{"formula": "Ga-doped Si(001) with +3.5% applied strain in Sb ambient (Δμ_Sb = −0.385 eV)", "xc": "r2SCAN", "surface free energy γs [J m⁻²]": 0.663, "surface-clearing potential [eV]": -1.15, "distance to the nearest phase transition [eV]": 0.69, "segregation energy E_seg [eV]": -0.509}